DFT results

MnNi5 (P-62m), -2.25% biaxial strain in the (0001) plane; MEAM (force field); strain energy Es 15.04 meV atom⁻¹; average in-plane stress (tensile positive) -10.14 GPa
Pd2Pt6Si (Immm), -1% uniaxial strain along [010]; PET-MAD-S 1.6 (machine-learned potential); strain energy Es 0.588 meV atom⁻¹; uniaxial stress (tension positive) -1.320 GPa
Pt3Ti2ZrSi3 (P3m1, no. 156), -1% (0001) biaxial strain; r2SCAN; strain energy Es 3.540 meV atom⁻¹; average in-plane stress (tensile positive) -3.263 GPa
Sn2Ni3Cu2 (Cm, no. 8), +4.5% shear deformation between [100] and [010]; PET-OMat-S (machine-learned potential); strain energy Es 2.245 meV atom⁻¹; shear stress σs 1.019 GPa
Hg2PdK2Cl8 (C2/m, no. 12), -1.5% (100) biaxial strain; PBEsol; strain energy Es 1.230 meV atom⁻¹; average in-plane stress (tensile positive) -0.412 GPa
Rb4Te3Se (Pm, no. 6), +1.5% (001) biaxial strain; PET-OMAD-S+D3(BJ) (machine-learned potential); strain energy Es 1.776 meV atom⁻¹; average in-plane stress (tensile positive) 0.550 GPa
3R-MoSe2 (R3m), +1.5% uniaxial strain along [1-100], other dimensions held; optB86b-vdW; strain energy Es 2.311 meV atom⁻¹; uniaxial stress (tension positive) 2.530 GPa
InHg2KSe4 (I222, no. 23), +1.5% shear deformation between [100] and [010]; PET-OMAD-S (machine-learned potential); strain energy Es 0.235 meV atom⁻¹; shear stress σs 0.176 GPa
Be2Cd2S3Se (R3m, no. 160), -1% axial strain in the [1-100] direction; r2SCAN; strain energy Es 0.448 meV atom⁻¹; uniaxial stress (tension positive) -0.707 GPa
rhombohedral Sb2Te3, +2.4% shear deformation between [11-20] and [1-100]; PET-OMat-S+D3(BJ) (machine-learned potential); strain energy Es 1.236 meV atom⁻¹; shear stress σs 0.510 GPa
AuPt2Hf (I4/mmm, no. 139), -1% (001) biaxial strain; PET-MAD-S 1.6 (machine-learned potential); strain energy Es 2.598 meV atom⁻¹; average in-plane stress (tensile positive) -2.471 GPa
MgCd4Se5 (R3m), +2.4% biaxial strain in the (0001) plane, other dimensions held; r2SCAN+D3(BJ)-ATM; strain energy Es 11.62 meV atom⁻¹; average in-plane stress (tensile positive) 2.636 GPa